- 2H-tin disulfide (space group P3̄m1): r2SCAN+rVV10 mean electron effective mass 0.46 electron masses
- Ti5InSb2 (space group I4/mcm): r²SCAN states at Fermi level with spin-orbit coupling 0.69 per eV per atom
- TaVSi₃C₅ (space group P3m1): PET-OMat-S (machine-learned potential) elastic constant C44 26.59 GPa, Poisson's ratio (Hill average) 0.345
- W₂OsN (tungsten osmium nitride) (space group P6₃/mmc): r²SCAN formation energy -0.21 eV per atom
- Au₆Al intermetallic (space group R3̄), at 15 GPa: r²SCAN density of states within about 0.2 eV of the Fermi level 0.284 states/eV per atom
- SmCr₄Al₈ intermetallic (space group I4/mmm): r²SCAN (remark: metallic, and in good metals electrons carry most of the heat) bulk over shear modulus 1.13, longitudinal sound speed 6.87 km/s, transverse sound speed 4.37 km/s, mean sound speed 4.81 km/s, Debye temperature 563 K, minimum lattice thermal conductivity 1.3 W/(m K)
- Y(OH)₂F (space group P2₁/m): r²SCAN electron mass (at 7° from a) 0.63 m_e, electron mass (along b) 0.64 m_e, electron mass (at 7° from the normal to the ab plane) 0.80 m_e
- GdCrSeO₆ (space group P3̄1c): r2SCAN+U mean Bader charge (Gd) 2.30 e, mean Bader charge (Cr) 1.89 e, mean Bader charge (Se) 2.91 e, mean Bader charge (O) -1.18 e
- Ca₃SiO₄Br₂ (space group P1̄): r²SCAN (remark: has imaginary modes) most imaginary phonon frequency -20 cm-1, highest phonon frequency 977 cm-1, highest longitudinal phonon frequency at gamma 977 cm-1
- Fr₂ZrW₃O₁₂ (francium zirconium tungsten oxide) (space group C2), oxygen self-interstitial, in the growth that favours it most: r2SCAN with HSE06 band edges formation energy with Fermi level at valence band top (charge +3) -1.66 eV, formation energy with Fermi level at valence band top (charge +2) -0.65 eV, formation energy with Fermi level at valence band top (charge +1) 0.79 eV, formation energy with Fermi level at valence band top (charge 0) 2.37 eV, formation energy with Fermi level at valence band top (charge -2) 7.42 eV
- Mg₇NiO₈ (magnesium nickel oxide) (space group P4/mmm): HSE06 sizes of the largest moments within atomic spheres (Ni) 1.68 μB
- Ag3NSeO3 (space group R3c), (11-20) surface, ending in Ag over O, from the bulk band edges: r²SCAN surface ionization energy 5.46 eV
- TbPt3Zn2 (space group P63/mmc), (21-30) surface: r²SCAN work function 4.24 eV
- Y₂Mn₂Si₂C (space group C2/m): r²SCAN log moment slope with log volume 1.67, hydrostatic bulk modulus 99.5 GPa
- Ca2In2O5 (space group Ima2), holes: r2SCAN with spin–orbit coupling Seebeck coefficient at 300 K (doping 1e+18 per cm³) 560 μV/K, Seebeck coefficient at 300 K (doping 1e+19 per cm³) 362 μV/K, Seebeck coefficient at 300 K (doping 1e+20 per cm³) 165 μV/K, Seebeck coefficient at 300 K (doping 1e+21 per cm³) 24 μV/K
- Nb4C2SiGe (space group P-6m2), O substituting for C, 1 in 8: MACE-MPA-0 (machine-learned potential) substitution energy -0.89 eV
- LaSb₂O₄I (space group P4/mmm): SevenNet-0 (machine-learned potential) lowest optical phonon at the zone centre (negative if imaginary) 32.38 cm⁻¹
- AgAu₂F₈ (silver gold fluoride) (space group P1̄): r2SCAN+rVV10 shear modulus 9.8 GPa, Young's modulus 26.9 GPa, Poisson ratio 0.38, density 6.92 g/cm³, hydrostatic bulk modulus 34.4 GPa, universal anisotropy index 6.3
- In₂AlAs₃ (indium aluminum arsenide) (space group Cmc2₁): PBEsol lowest optical phonon at the zone centre (negative if imaginary) 43.89 cm⁻¹, mean lattice thermal conductivity at 300 K 12.08 W/(m K), mean lattice thermal conductivity at 300 K with a single isotope of each element 12.09 W/(m K)
- Ba2PdBi6 (space group P-3m1): r2SCAN+rVV10 formation energy -0.54 eV per atom
- Si–Zr–Al–O–N glass (27.6 at.% Si, 7.2 at.% Zr, 5.2 at.% Al, 25.2 at.% O and 34.8 at.% N): r2SCAN with HSE06's shift (remark: a learned potential made the glass) computed Tauc gap 3.862 eV, refractive index at 633 nm 1.992
- AgBS₂ (space group R3c), sulfur vacancy, site 18b at 0.04 0.25 0.64, in the growth that favours it most: r2SCAN with HSE06 band edges formation energy with Fermi level in mid gap 2.08 eV
- AgCuHgSiSe₄ (space group Pc): r2SCAN+rVV10 computed band gap 0.30 eV
- TaOsSb (tantalum osmium antimonide) (space group F4̄3m), (110) facet, 6.5 Å film: r²SCAN surface energy 2.14 J/m²
- barium ditelluride (space group Pnma), holes: r2SCAN with spin–orbit coupling (remark: The undoped crystal's own electrons and holes change the coefficient by 10 μV/K or more up to 10¹⁸ per cm³ at 600 K and up to 10¹⁹ at 900 K, and the second set's often at heavier doping and lower temperature too. Those values, of which some even have their sign reversed, hang on the gap, and on giving electrons and holes the same relaxation time. r2SCAN usually makes a gap too narrow. HSE06 gives these bands a gap of 0.76 eV) highest power factor over relaxation time (300 K) 11 ×10¹⁰ W/(m K² s), highest power factor over relaxation time (600 K) 20 ×10¹⁰ W/(m K² s), highest power factor over relaxation time (900 K) 23 ×10¹⁰ W/(m K² s)
- wurtzite gallium nitride (space group P6₃mc), fluorine interstitial defect, in the growth that favours it most: r2SCAN with HSE06 band edges formation energy with Fermi level in mid gap 4.03 eV
- YMg₃Pd₁₂ intermetallic (space group P4/mmm): r²SCAN mean Bader basin volume (Y) 13.0 Å³, mean Bader basin volume (Mg) 5.4 Å³, mean Bader basin volume (Pd) 18.5 Å³
- Sr₂CeThP₄ (strontium cerium thorium phosphide) (space group P2/m): r2SCAN+rVV10 elastic constant (C44) 50.7 GPa, elastic constant (C55) 50.7 GPa, elastic constant (C66) 46.6 GPa, elastic constant (C15) -15.4 GPa, elastic constant (C25) 15.3 GPa, elastic constant (C35) 0.1 GPa
- CeRhSe3 (space group Pnma): r²SCAN formation energy -1.37 eV per atom
- Ca2AlSi2 (space group Immm): r²SCAN volume 21.7 Å³ per atom
- ScInN₂ (scandium indium nitride) (space group R3m), +0.75% uniaxial strain along [0001]: PBEsol (remark: without LO-TO splitting) highest zone-center phonon frequency 583 cm⁻¹
- CaMnSi (calcium manganese silicide) (space group P4/nmm), (001) facet, Ca-terminated, with Si beneath: r²SCAN moment within spheres of topmost atoms (Mn) 3.73 μB